Computed values

Ba2AgAu2 in P4/mbm / r2SCAN / number of electrons in occupied 5p states per Ba atom: 6.0 / occupied Ba 5p band center relative to the Fermi level: -14.24 eV / number of electrons in occupied 4d states per Ag atom: 9.9 / occupied Ag 4d band center relative to the Fermi level: -4.50 eV / number of electrons in occupied 5d states per Au atom: 9.8 / occupied Au 5d band center relative to the Fermi level: -4.72 eV
AlZnRh4Fe2 in #123 / r2SCAN / number of electrons in occupied 3d states per Fe atom: 6.4 / occupied Fe 3d band center relative to the Fermi level: -3.92 eV / number of electrons in occupied 4d states per Rh atom: 8.5 / occupied Rh 4d band center relative to the Fermi level: -2.89 eV / number of electrons in occupied 3d states per Zn atom: 10 / occupied Zn 3d band center relative to the Fermi level: -7.12 eV
Rh5VMg2B2 in #127 / r2SCAN / number of electrons in occupied 3d states per V atom: 3.7 / occupied V 3d band center relative to the Fermi level: -2.48 eV / number of electrons in occupied 4d states per Rh atom: 8.4 / occupied Rh 4d band center relative to the Fermi level: -3.22 eV / number of electrons in occupied 2p states per B atom: 2.5 / occupied B 2p band center relative to the Fermi level: -4.81 eV
PuCsHCl6 in #1 / r2SCAN+U / number of electrons in occupied 5p states per Cs atom: 6.0 / VBM-referenced center of mass of the occupied Cs 5p partial DOS: -5.96 eV / number of electrons in occupied 6d states per Pu atom: 2.2 / number of electrons in occupied 5f states per Pu atom: 4.8 / VBM-referenced center of mass of the occupied Pu 5f partial DOS: -1.47 eV / number of electrons in occupied 1s states per H atom: 0.5
Li2Ca2P6O18·8H2O in #2 / r2SCAN / number of electrons in occupied 1s states per H atom: 0.4 / VBM-referenced center of mass of the occupied H 1s partial DOS: -6.08 eV / number of electrons in occupied 3p states per P atom: 1.1 / VBM-referenced center of mass of the occupied P 3p partial DOS: -5.31 eV / number of electrons in occupied 2p states per O atom: 5.0 / VBM-referenced center of mass of the occupied O 2p partial DOS: -2.74 eV
BeSb2 in #15 / r2SCAN+rVV10 / number of electrons in occupied 5s states per Sb atom: 1.4 / VBM-referenced center of mass of the occupied Sb 5s partial DOS: -9.77 eV / number of electrons in occupied 5p states per Sb atom: 3.2 / VBM-referenced center of mass of the occupied Sb 5p partial DOS: -3.17 eV
perovskite FeTiO3 in Pnma / r2SCAN+U / number of electrons in occupied 3d states per Fe atom: 6.2 / VBM-referenced center of mass of the occupied Fe 3d partial DOS: -3.48 eV / number of electrons in occupied 3d states per Ti atom: 1.9 / VBM-referenced center of mass of the occupied Ti 3d partial DOS: -4.76 eV / number of electrons in occupied 2p states per O atom: 5.0 / VBM-referenced center of mass of the occupied O 2p partial DOS: -3.98 eV
AuCuMg4La2 in #38 / r2SCAN / number of electrons in occupied 5d states per Au atom: 9.7 / occupied Au 5d band center relative to the Fermi level: -5.31 eV
Ga4Au3Ca2Sb in #115 / r2SCAN / number of electrons in occupied 5d states per Au atom: 9.6 / occupied Au 5d band center relative to the Fermi level: -5.24 eV / number of electrons in occupied 4s states per Ga atom: 1.4 / occupied Ga 4s band center relative to the Fermi level: -6.40 eV / number of electrons in occupied 4p states per Ga atom: 2.5 / occupied Ga 4p band center relative to the Fermi level: -3.34 eV
C12H11Fe2NO8S2 in #2 / r2SCAN+rVV10 / number of electrons in occupied 2p states per N atom: 3.2 / VBM-referenced center of mass of the occupied N 2p partial DOS: -4.48 eV / number of electrons in occupied 1s states per H atom: 0.7 / VBM-referenced center of mass of the occupied H 1s partial DOS: -5.88 eV / number of electrons in occupied 3d states per Fe atom: 6.9 / VBM-referenced center of mass of the occupied Fe 3d partial DOS: -2.40 eV
AuYTe2 in #8 / r2SCAN+rVV10 / number of electrons in occupied 4d states per Y atom: 2.0 / number of electrons in occupied 5d states per Au atom: 9.7 / VBM-referenced center of mass of the occupied Au 5d partial DOS: -4.84 eV / number of electrons in occupied 5s states per Te atom: 1.8 / VBM-referenced center of mass of the occupied Te 5s partial DOS: -11.64 eV / number of electrons in occupied 5p states per Te atom: 4.5
LuLiRb2Br6 in #225 / r2SCAN+rVV10 / number of electrons in occupied 4p states per Rb atom: 6.0 / VBM-referenced center of mass of the occupied Rb 4p partial DOS: -9.41 eV / number of electrons in occupied 5d states per Lu atom: 1.9 / number of electrons in occupied 4f states per Lu atom: 14 / VBM-referenced center of mass of the occupied Lu 4f partial DOS: -3.42 eV / number of electrons in occupied 4p states per Br atom: 5.6
RbIn3Br4 in Cmmm / r2SCAN+rVV10 / number of electrons in occupied 4p states per Rb atom: 6.0 / VBM-referenced center of mass of the occupied Rb 4p partial DOS: -10.89 eV / number of electrons in occupied 5s states per In atom: 1.9 / VBM-referenced center of mass of the occupied In 5s partial DOS: -3.08 eV / number of electrons in occupied 5p states per In atom: 0.8 / number of electrons in occupied 4p states per Br atom: 5.4
CaK4F6 in #167 / r2SCAN / number of electrons in occupied 3p states per K atom: 6.0 / VBM-referenced center of mass of the occupied K 3p partial DOS: -9.69 eV / number of electrons in occupied 2p states per F atom: 5.8 / VBM-referenced center of mass of the occupied F 2p partial DOS: -0.50 eV
U2Tl2Se5 in #64 / r2SCAN+rVV10 / number of electrons in occupied 4p states per Se atom: 4.4 / VBM-referenced center of mass of the occupied Se 4p partial DOS: -2.53 eV
ZnPdLa in #62 / r2SCAN / number of electrons in occupied 5d states per La atom: 2.4 / occupied La 5d band center relative to the Fermi level: -2.20 eV / number of electrons in occupied 4f states per La atom: 0.2 / occupied La 4f band center relative to the Fermi level: -1.86 eV / number of electrons in occupied 4d states per Pd atom: 9.3 / occupied Pd 4d band center relative to the Fermi level: -3.31 eV
half-Heusler NiZrGe / r2SCAN / number of electrons in occupied 4p states per Ge atom: 3.2 / VBM-referenced center of mass of the occupied Ge 4p partial DOS: -2.47 eV
InAgSrF6 in #102 / r2SCAN / number of electrons in occupied 2p states per F atom: 5.7 / VBM-referenced center of mass of the occupied F 2p partial DOS: -3.68 eV
Fe3RbP3O8F6 in #15 / r2SCAN+U / number of electrons in occupied 4p states per Rb atom: 6.0 / VBM-referenced center of mass of the occupied Rb 4p partial DOS: -10.85 eV / number of electrons in occupied 3d states per Fe atom: 6.2 / VBM-referenced center of mass of the occupied Fe 3d partial DOS: -3.42 eV / number of electrons in occupied 3p states per P atom: 1.0 / VBM-referenced center of mass of the occupied P 3p partial DOS: -7.44 eV
Co2Mo3N in #213 / r2SCAN / number of electrons in occupied 4d states per Mo atom: 5.1 / occupied Mo 4d band center relative to the Fermi level: -3.10 eV / number of electrons in occupied 3d states per Co atom: 7.7 / occupied Co 3d band center relative to the Fermi level: -2.45 eV / number of electrons in occupied 2p states per N atom: 4.0 / occupied N 2p band center relative to the Fermi level: -6.66 eV
Nb3GaN in Cmcm / r2SCAN / number of electrons in occupied 4d states per Nb atom: 4.0 / occupied Nb 4d band center relative to the Fermi level: -2.72 eV / number of electrons in occupied 4s states per Ga atom: 1.0 / occupied Ga 4s band center relative to the Fermi level: -7.41 eV / number of electrons in occupied 4p states per Ga atom: 2.3 / occupied Ga 4p band center relative to the Fermi level: -2.94 eV
PdTlRbBr4 in #47 / r2SCAN+rVV10 / number of electrons in occupied 4p states per Rb atom: 6.0 / VBM-referenced center of mass of the occupied Rb 4p partial DOS: -9.64 eV / number of electrons in occupied 6s states per Tl atom: 2.0 / VBM-referenced center of mass of the occupied Tl 6s partial DOS: -3.43 eV / number of electrons in occupied 6p states per Tl atom: 0.8 / number of electrons in occupied 4d states per Pd atom: 8.9
Rh5NbZr2 in #55 / r2SCAN / number of electrons in occupied 4d states per Zr atom: 2.9 / occupied Zr 4d band center relative to the Fermi level: -3.22 eV / number of electrons in occupied 4d states per Nb atom: 3.9 / occupied Nb 4d band center relative to the Fermi level: -3.47 eV / number of electrons in occupied 4d states per Rh atom: 8.3 / occupied Rh 4d band center relative to the Fermi level: -3.04 eV
ZnAl2S4 (zinc aluminum sulfide) in #121 / r2SCAN / number of electrons in occupied 3d states per Zn atom: 10 / VBM-referenced center of mass of the occupied Zn 3d partial DOS: -5.97 eV / number of electrons in occupied 3p states per Al atom: 1.6 / number of electrons in occupied 3p states per S atom: 4.9 / VBM-referenced center of mass of the occupied S 3p partial DOS: -2.30 eV
C12H12BrP in #12 / r2SCAN+rVV10 / number of electrons in occupied 2p states per C atom: 3.1 / number of electrons in occupied 1s states per H atom: 0.7 / VBM-referenced center of mass of the occupied H 1s partial DOS: -5.67 eV / number of electrons in occupied 3p states per P atom: 2.8 / number of electrons in occupied 4p states per Br atom: 5.7 / VBM-referenced center of mass of the occupied Br 4p partial DOS: -0.26 eV
NiTi2O10P2 in #14 / r2SCAN+U / number of electrons in occupied 2p states per O atom: 5.0 / VBM-referenced center of mass of the occupied O 2p partial DOS: -3.00 eV
CuPt4La2Ge3 in #115 / r2SCAN / number of electrons in occupied 5d states per La atom: 2.1 / occupied La 5d band center relative to the Fermi level: -2.81 eV / number of electrons in occupied 4f states per La atom: 0.2 / occupied La 4f band center relative to the Fermi level: -2.19 eV / number of electrons in occupied 5d states per Pt atom: 9.0 / occupied Pt 5d band center relative to the Fermi level: -3.71 eV
LaRb3F7 in #8 / r2SCAN / number of electrons in occupied 4p states per Rb atom: 6.0 / occupied Rb 4p band center relative to the Fermi level: -7.11 eV / number of electrons in occupied 5d states per La atom: 0.9 / occupied La 5d band center relative to the Fermi level: -1.80 eV / number of electrons in occupied 4f states per La atom: 0.2 / occupied La 4f band center relative to the Fermi level: -1.12 eV
Zn5Ti in #65 / r2SCAN / number of electrons in occupied 3d states per Ti atom: 3.5 / occupied Ti 3d band center relative to the Fermi level: -1.36 eV / number of electrons in occupied 3d states per Zn atom: 10 / occupied Zn 3d band center relative to the Fermi level: -7.56 eV
CaV2O6 (calcium metavanadate) in #15 / r2SCAN / number of electrons in occupied 3d states per V atom: 2.9 / VBM-referenced center of mass of the occupied V 3d partial DOS: -2.82 eV / number of electrons in occupied 2p states per O atom: 4.8 / VBM-referenced center of mass of the occupied O 2p partial DOS: -1.73 eV
Sc2MgRh4In in P4/mmm / r2SCAN / number of electrons in occupied 5p states per In atom: 2.2 / occupied In 5p band center relative to the Fermi level: -3.20 eV
In3Mg6Ca2 in #189 / r2SCAN / number of electrons in occupied 5s states per In atom: 1.7 / occupied In 5s band center relative to the Fermi level: -5.46 eV / number of electrons in occupied 5p states per In atom: 3.5 / occupied In 5p band center relative to the Fermi level: -1.71 eV